First-principles data

According to DFT-r2SCAN, CuFe2O4 in P4122 has a Curie temperature T_C of 789 K, a mean-field ordering temperature of 1110 K, a Weiss temperature θ_W of -1080 K, a spin-wave bandwidth of 225 meV, a magnon stiffness of 2300 meV Å² and an exchange stiffness constant of 12 pJ/m. Measurements on CuFe2O4 (spinel, Fd-3m) find a Curie temperature of 455 °C.

At the r2SCAN+U level, Ti2WO6 in C2/m shows a Curie temperature T_C of 24 K, a mean-field ordering temperature of 44 K, a Weiss temperature θ_W of 44 K, a spin-wave bandwidth of 26 meV, a magnon stiffness of 20 meV Å² and an exchange stiffness constant of 0.17 pJ/m.

According to DFT-r2SCAN, TiFe2Al5 in I4/mmm has a Curie temperature T_C of 604 K, a mean-field ordering temperature of 1300 K, a Weiss temperature θ_W of 1300 K and a spin-wave bandwidth of 461 meV.

At the r2SCAN+U+rVV10 level, Rb2VCl6 in Immm shows a Curie temperature T_C of 1.9 K, a mean-field ordering temperature of 2.6 K, a Weiss temperature θ_W of 2.6 K, a spin-wave bandwidth of 3.3 meV, a magnon stiffness of 8.7 meV Å² and an exchange stiffness constant of 0.02 pJ/m.

According to DFT-r2SCAN, Zr2Co2Ga in Immm has a Curie temperature T_C of 224 K, a mean-field ordering temperature of 469 K, a Weiss temperature θ_W of 469 K and a spin-wave bandwidth of 572 meV.

According to DFT-r2SCAN, SrFe12O19 in P63/mmc has a Curie temperature T_C of 752 K, a mean-field ordering temperature of 1090 K, a Weiss temperature θ_W of -1280 K, a magnon stiffness of 557 meV Å² and an exchange stiffness constant of 13 pJ/m. Measurements on it find a Curie temperature of 462 °C (magnetoplumbite (M-type)).

According to DFT-r2SCAN, V3Si2 in P4/mbm has a Curie temperature T_C of 325 K, a mean-field ordering temperature of 395 K, a Weiss temperature θ_W of 395 K and a spin-wave bandwidth of 489 meV.

According to DFT-r2SCAN, TlNiO3 in Pnma has a Curie temperature T_C of 377 K, a mean-field ordering temperature of 589 K, a Weiss temperature θ_W of 589 K and a spin-wave bandwidth of 747 meV.

According to r2SCAN+U, InVSbO6 in C2/c has a Curie temperature T_C of 19 K, a mean-field ordering temperature of 27 K, a Weiss temperature θ_W of 27 K, a spin-wave bandwidth of 25 meV, a magnon stiffness of 48 meV Å² and an exchange stiffness constant of 0.19 pJ/m.

At the r2SCAN+rVV10 level, C12H22Co5O14 in P-1 shows a Curie temperature T_C of 56 K, a mean-field ordering temperature of 159 K, a Weiss temperature θ_W of -98 K and a spin-wave bandwidth of 33 meV.

At the r2SCAN+U level, YTiSi2O7 in C2 shows a Curie temperature T_C of 0.89 K, a mean-field ordering temperature of 1.2 K, a Weiss temperature θ_W of 1.2 K, a spin-wave bandwidth of 1.4 meV, a magnon stiffness of 2.8 meV Å² and an exchange stiffness constant of 0.01 pJ/m.

According to r2SCAN+U+rVV10, NiNCl2 in C2/m has a Curie temperature T_C of 15 K, a mean-field ordering temperature of 69 K, a Weiss temperature θ_W of 69 K and a spin-wave bandwidth of 30 meV.

At the DFT-r2SCAN level, K3Na2AlF9 in P-3m1 shows a Curie temperature T_C of 127 K, a mean-field ordering temperature of 323 K, a Weiss temperature θ_W of 323 K and a spin-wave bandwidth of 847 meV.

According to DFT-r2SCAN, Pd5Ag in Cmmm has a Curie temperature T_C of 82 K, a mean-field ordering temperature of 115 K, a Weiss temperature θ_W of 115 K and a spin-wave bandwidth of 452 meV.

At the r2SCAN+U level, GaCrF6 in R-3 shows a Curie temperature T_C of 4.1 K, a mean-field ordering temperature of 5.2 K, a Weiss temperature θ_W of 5.2 K, a spin-wave bandwidth of 1.2 meV, a magnon stiffness of 3.8 meV Å² and an exchange stiffness constant of 0.05 pJ/m.

According to DFT-r2SCAN, VFeSb in F-43m has a Curie temperature T_C of 847 K, a mean-field ordering temperature of 1950 K, a Weiss temperature θ_W of -6080 K and a spin-wave bandwidth of 634 meV.

At the DFT-r2SCAN level, YScMg2 in P4/mmm shows a Curie temperature T_C of 33 K, a mean-field ordering temperature of 40 K, a Weiss temperature θ_W of 40 K and a spin-wave bandwidth of 191 meV.

At the r2SCAN+U level, Ca2CrZrO6 in P2_1/c shows a Curie temperature T_C of 33 K, a mean-field ordering temperature of 48 K, a Weiss temperature θ_W of 48 K, a spin-wave bandwidth of 33 meV, a magnon stiffness of 45 meV Å² and an exchange stiffness constant of 0.31 pJ/m.

At the DFT-r2SCAN level, Ag3PdBr8 in R-3m shows a Curie temperature T_C of 113 K, a mean-field ordering temperature of 264 K, a Weiss temperature θ_W of 230 K and a spin-wave bandwidth of 961 meV.

According to r2SCAN+U, Sr2NiSbO6 in I4/m has a Curie temperature T_C of 68 K, a mean-field ordering temperature of 84 K, a Weiss temperature θ_W of 84 K, a spin-wave bandwidth of 63 meV, a magnon stiffness of 231 meV Å² and an exchange stiffness constant of 0.76 pJ/m.